Calculated properties

[r²SCAN] In3GaAlN5 [No. 8]: ΔEf = -0.46 eV/atom
[HSE06] oxygen on an interstitial interface site of an Er3Si5(11-21) film on Si(001), 1.69×10¹⁴ cm⁻² (remark: an idealized interface; the same calculation in r2SCAN failed its lab check): energy of an interstitial in Si away from the interface, relative to the main interface site = 1.81 eV, energy of the interstitial configuration at the interface, measured from the primary interface site = 0.00 eV, energy of an interstitial in bulk Er3Si5 relative to the main interface site = 0.97 eV
[r2SCAN with HSE06 band edges] Cu2HgSnSe3S [No. 8], antimony substituting for tin (Sb_Sn), at the allowed chemical potentials that minimize its formation energy (remark: further charges may be stable): formation energy in the +1 charge state with the Fermi level at the valence band maximum = 0.26 eV
[r2SCAN+U] Ce3PuO8 [Cmmm]: net magnetization = 0.33 μ_B/atom
[PBEsol] TaMoAs2 [No. 44]: frequency of the lowest Γ-point optical mode (negative values denote imaginary frequencies) = 126.5 cm^-1, electron-phonon coupling constant λ = 0.303, electronic mean free path at T = 300 K = 7.900 nm
[HSE06] Sc2InC [No. 160]: average volume per atom = 18.5 A^3/atom
[r2SCAN+rVV10] GdAsTe [No. 62]: net magnetization = 0.00 μ_B/atom
[HSE06] CsLiTe [No. 129]: theoretical min. direct gap = 3.211 eV